orthorhombic CrGaS₃ [Cmc2₁]
functional: rVV10
remark: another spin order may be lower
magnetic moment per formula unit: 3.0 μB